r2SCAN run on orthorhombic PtAg₅Zn₆ [Immm, no. 71] finished: cell volume V = 367.4 Å³, number of formula units Z = 2, volume per atom = 15.31 Å³
MACE-MPA-0+D3(BJ) (machine-learned potential) run on orthorhombic ScInN₂ [Pmmn, no. 59] finished: cell volume V = 94.87 Å³, number of formula units Z = 2
MACE-MPA-0 (machine-learned potential) run on tetragonal ZnIn₂GeO₆ [I4/m, no. 87] finished: cell volume V = 229.2 Å³, number of atoms in the cell = 20
r2SCAN+rVV10 run on orthorhombic Rb₃PtSb [Cmcm, no. 63] finished: cell volume V (20 atoms) = 786.8 Å³
HSE06 run on orthorhombic Cs₂PtBi₂ [Cmcm, no. 63] finished: cell volume V (Z = 4) = 851.2 Å³
r2SCAN run on hexagonal Pd₅AuSn₃ [P6₃/mcm, no. 193] finished: cell volume V (Z = 2) = 308.9 Å³
optB86b-vdW run on Bi2SbAsSe2Te4 [Pm] finished: cell volume V (Z = 1) = 307.6 Å³, volume per atom = 30.76 Å³
r2SCAN run on orthorhombic SrRhAl₂ [Cmcm, no. 63] finished: cell volume V = 353.3 Å³, number of formula units Z = 4, volume per atom = 22.08 Å³
GAM run on HgZn4STe4 [I-4] finished: cell volume V (20 atoms) = 605.5 Å³, volume per atom = 30.27 Å³
AM05 run on antifluorite Li2S [Fm-3m] finished: cell volume V (Z = 4) = 183.9 Å³, volume per atom = 15.32 Å³
PBE run on rocksalt LiBr finished: cell volume V = 168.7 Å³, number of formula units Z = 4
r2SCAN+D3(BJ) run on alpha-BeCl2 [Ibam] finished: cell volume V (Z = 4) = 259.0 Å³